Task: estimate the r2SCAN+rVV10 result for Au2Cd3 (space group P-3m1).
Answer: net magnetic moment 0.00 μB/formula unit

Q: What does r²SCAN give for BaMgB2O5 (space group C2)?
A: The net moment per formula unit is 0.00 μB.

Task: estimate the r2SCAN+rVV10 result for triclinic PtCu2P2 (platinum copper phosphide) (space group P-1, triclinic).
Answer: total magnetic moment per formula unit 0.00 Bohr magnetons

Task: estimate the r2SCAN+rVV10 result for monoclinic Se5SiV2 (space group C2/m, monoclinic) (remark: the magnetic order is undecided).
Answer: net moment per formula unit 0.00 μB

Task: estimate the r²SCAN result for cubic MnPtAs (manganese platinum arsenide) (space group F-43m, cubic).
Answer: total spin moment 4.12 μB per formula unit

Task: estimate the r²SCAN result for hexagonal TlAgO2 (thallium silver oxide) (space group P6_3/mmc, hexagonal).
Answer: total spin moment 0.00 μB/formula unit

Q: What does r²SCAN give for rhombohedral AgTi4Se8 (silver titanium selenide) (space group R-3m, rhombohedral)?
A: The magnetic moment is 0.82 μB per formula unit.

Task: estimate the HSE result for rhombohedral In3GaO6 (indium gallium oxide) (space group R3, rhombohedral).
Answer: total spin moment 0.00 μB/formula unit

Q: What does GGA-PBEsol give for trigonal Ba3Fe2SnO9 (barium iron tin oxide) (space group P-3m1, trigonal)?
A: The magnetic moment is 7.94 μB/formula unit.

Task: estimate the r2SCAN+rVV10 result for tetragonal Rb2UTe4 (rubidium uranium telluride) (space group I4/mmm, tetragonal).
Answer: total spin moment per formula unit 0.00 μB

Q: What does r²SCAN give for rhombohedral Ba4ZrO6 (barium zirconium oxide) (space group R-3c, rhombohedral)?
A: The total magnetic moment is 0.00 μB per formula unit.

Task: estimate the r2SCAN+rVV10 result for monoclinic CsGaTe2 (cesium gallium telluride) (space group C2/c, monoclinic).
Answer: magnetic moment 0.00 μB per formula unit

Task: estimate the r²SCAN result for hexagonal NaTaW2S6 (sodium tantalum tungsten sulfide) (space group P-62m, hexagonal).
Answer: net magnetic moment 0.00 μB per formula unit

Task: estimate the GGA-PBE result for L12 Fe3Ni.
Answer: total magnetic moment per formula unit 8.27 Bohr magnetons

Q: What does r²SCAN give for tetragonal calcium yttrium aluminate (CaYAlO4) (space group I4mm, tetragonal)?
A: The net magnetic moment is 0.00 μB/formula unit.

Q: What does r2SCAN+rVV10 give for tetragonal Br2Fe2O4Sr3 (space group I4/mmm, tetragonal) (remark: another spin order may be lower)?
A: The net moment per formula unit is 7.63 μB.